Computed values

KGeO6I [P312] by r²SCAN+D3(BJ) -> unit cell volume 130.2 Å³, number of atoms in the cell 9
Bi2TaSbO8 [Cm] by GGA-PBEsol -> unit cell volume 326.7 Å³, number of atoms in the cell 24
MoReS4 [P-3m1] by PBE+D3(BJ) -> unit cell volume 203.6 Å³, number of formula units Z 2
Sc2Sb4O8BrCl [I4/mmm] by r²SCAN -> unit cell volume 481.1 Å³, number of formula units Z 2
6H-ZnS [P63mc] by SevenNet-l3i5 (machine-learned potential) -> unit cell volume 243.0 Å³, number of atoms in the cell 12, volume per atom 20.25 Å³
V4Ga3Si5 [P1] by r²SCAN -> unit cell volume (12 atoms) 185.1 Å³
PrRuSi [Pnma] by r²SCAN -> unit cell volume 229.4 Å³, number of formula units Z 4
YCd [Pm-3m] by GGA-PBEsol -> unit cell volume (Z = 1) 50.19 Å³
Na2FeO4 [Fd-3m] by r²SCAN -> unit cell volume (Z = 8) 684.9 Å³
TaWN2 [P3m1] by MACE-MPA-0 (machine-learned potential) -> unit cell volume 48.78 Å³, number of atoms in the cell 4, volume per atom 12.20 Å³
Zn4GaSn [Pmmm] by SG4 -> unit cell volume 101.5 Å³, number of atoms in the cell 6, volume per atom 16.92 Å³
YFeIn5 [P4/mmm] by r²SCAN -> unit cell volume (7 atoms) 159.9 Å³